crystal & space group & functional & remark & result \\
\hline
Y4GeSe2 & Cmcm & r2SCAN+rVV10 & - & Y 4d partial density of states at the Fermi level per eV per Y atom 0.74; Ge 4s partial density of states at the Fermi level per eV per Ge atom 0.010; Ge 4p partial density of states at the Fermi level per eV per Ge atom 0.071; Se 4p partial density of states at the Fermi level per eV per Se atom 0.060 \\
CaCuRhF6 & P42nm & DFT (r2SCAN) & without LO-TO splitting & highest phonon wavenumber at q = 0 (without LO–TO splitting) 525 cm⁻¹ \\